crystal; space group; functional; unscreened free-electron (Drude) plasma energy [eV]; energy of the lowest plasmon mode [eV]; opaque-surface solar absorptance α_sol [%]; visible light transmission (VLT) through a 10 nm film [%]; spectral extent of optical hyperbolicity [eV]; mean interband ε″ (800–2500 nm)
AlOSc2Y; P4/mmm; r²SCAN; 3.83; 9.11; 47; 22; 0.00; 13